Computed values

| formula | symmetry | functional | result |
|---|---|---|---|
| SnTe3 | P4/nmm | MS2 | cell volume V (Z = 2) 245.7 Å³; volume per atom 30.71 Å³ |
| wurtzite beryllium telluride | P6_3mc | r2SCAN+rVV10 | cell volume V 89.60 Å³; number of atoms in the cell 4 |
| hexagonal Cu2ZrGe | P6_3/mmc | MACE-MPA-0 (machine-learned potential) | cell volume V (8 atoms) 123.3 Å³ |
| cubic LaCd4Ba | F-43m | r²SCAN | cell volume V 670.4 Å³; number of formula units Z 4; volume per atom 27.93 Å³ |
| cubic Zn3Pd2Si | Fd-3m | r²SCAN | cell volume V 1404 Å³; number of atoms in the cell 96 |
| orthorhombic RbPSe3 | Immm | r²SCAN | cell volume V (Z = 4) 635.4 Å³ |
| orthorhombic Rb2P3N3 | Fmmm | r2SCAN+D3(BJ)-ATM | cell volume V (32 atoms) 784.8 Å³ |
| monoclinic PdSiS3 | C2/m | r2SCAN+rVV10 | cell volume V (20 atoms) 414.6 Å³ |
| rhombohedral PtZnLa2O6 | R-3 | GGA-PBEsol | cell volume V (hexagonal axes) 369.3 Å³; number of atoms in the cell 30 |
| trigonal ZnEu2H6 | P-3m1 | MACE-MPA-0 (machine-learned potential) | cell volume V (9 atoms) 95.56 Å³ |
| rhombohedral ordered Ga0.5Al0.5Sb | R3m | PET-MAD-S 1.6 (machine-learned potential) | cell volume V (hexagonal axes) 350.9 Å³; number of atoms in the cell 12; volume per atom 29.24 Å³ |
| triclinic ordered YAl0.75Ga0.25O3 | P-1 | SevenNet-0 (machine-learned potential) | cell volume V (20 atoms) 214.5 Å³ |